Calculated properties

At the DFT-r2SCAN level, YMg2As2 (P-3m1) shows a C_abs/V of a small sphere in water (400–700 nm) of 8.0 μm²/μm³ and a C_abs/V of a small sphere in water (700–1350 nm) of 16 μm²/μm³.
At the DFT-r2SCAN level, Ag3Zn12Al intermetallic (P4/mmm) shows a C_abs/V of a small sphere in water (400–700 nm) of 8.5 μm²/μm³ and a C_abs/V of a small sphere in water (700–1350 nm) of 1.0 μm²/μm³.
At the DFT-r2SCAN level, the barium cobalt palladium nitride Ba2CoPdN (P4/mmm) shows a C_abs/V of a small sphere in water (400–700 nm) of 17 μm²/μm³ and a C_abs/V of a small sphere in water (700–1350 nm) of 4.8 μm²/μm³.
At the DFT-r2SCAN level, HfRhPdZn intermetallic (F-43m) shows a C_abs/V of a small sphere in water (400–700 nm) of 17 μm²/μm³ and a C_abs/V of a small sphere in water (700–1350 nm) of 7.3 μm²/μm³.